| crystal | symmetry | system | functional | remark | result |
|---|---|---|---|---|---|
| Rb2O2 | Immm | electrons | r²SCAN + SOC | - | S at carrier concentration 1e+18 cm⁻³ and T = 600 K -599 μV/K; S at carrier concentration 1e+19 cm⁻³ and T = 600 K -401 μV/K; S at carrier concentration 1e+20 cm⁻³ and T = 600 K -211 μV/K; S at carrier concentration 1e+21 cm⁻³ and T = 600 K -63 μV/K |
| Ca2V3O8 | C2/m | gap: HSE06, wavelength: 589, thickness: 50 | r²SCAN+U with independent particles and HSE06's gap | - | variation of the optical absorption onset with polarisation 0.35 eV; optical absorption coefficient α at 589 nm 0.00 per μm; maximum theoretical power conversion efficiency (PCE) of a solar absorber layer 50 nm thick 2.8 %; IPA optical dielectric constant 4.52 |
| Ag3Te2 | P-421m | - | r²SCAN+rVV10 | - | shear modulus G 9.6 GPa; Young's modulus (Y) 27.0 GPa; Poisson's ratio 0.41; crystallographic density D_x 7.55 g/cm^3; hydrostatic bulk modulus 44.5 GPa; universal elastic anisotropy index 1.1 |
| Y2FeC2 | C2/m | spins ferromagnetic | PBEsol | - | lattice parameter a 10.76 Å; b lattice parameter 4.973 Å; lattice constant c 6.609 Å; crystallographic density D_x 5.678 g/cm^3; average nearest-neighbor distance 2.063 Å; angle between the a and c axes of the conventional cell 121.5 ° |
| InP/Zn0.4375Mg0.5625Se on InP(110) | - | - | HSE06 + SOC | - | valence band offset E_v(InP) − E_v(Zn0.4375Mg0.5625Se) 0.933 eV; theoretical energy gap of InP 1.384 eV; theoretical energy gap of Zn0.4375Mg0.5625Se 2.787 eV |
| amorphous Zr58Si23Ti19 oxide | - | - | r²SCAN+rVV10 | a learned potential made the glass | mass density ρ_m 4.44 g/cm^3 |
| Ti3Sb2S8 | R-3m | - | HSE06+D3 | - | theoretical E_gap 0.86 eV |
| ZnMgRb2F6 | P4/mmm | - | r²SCAN shifted to the HSE06 gap | - | refractive index perpendicular to the c axis at 589 nm 1.48; refractive index along the c axis at 589 nm 1.49 |
| C20H22O4 | C2 | - | r²SCAN+rVV10 shifted to the HSE06 gap | - | energy at which direct absorption first reaches 1 per micrometre 3.05 eV; theoretical offset of the absorption onset above the band gap 0.18 eV; energy at which direct absorption first reaches 10 per micrometre 3.93 eV; direct absorption coefficient at 589 nm 0.00 per μm; maximum theoretical PV efficiency for a 0.5-micrometer-thick absorber (direct absorption only) 4.6 % |
| trigonal CaMg2Sb2(0001)/cubic MgAl2O4(100) junction | - | - | r²SCAN+rVV10 | - | closest atomic contact across the interface 1.92 Å |
| tetragonal YSi2(001)/hexagonal MnSb(10-10) junction | - | - | r²SCAN+rVV10 | - | work of interfacial separation 1.53 J/m²; closest atomic contact across the interface 2.37 Å; work function of YSi2 minus that of MnSb -0.193 eV |
| Tm4O7BCl | P21/c | Cl_i center, in the growth limit that most favours this defect | r²SCAN with HSE06 band edges | - | formation energy at the VBM for charge state +1 2.25 eV; formation energy at the VBM for charge state 0 3.92 eV |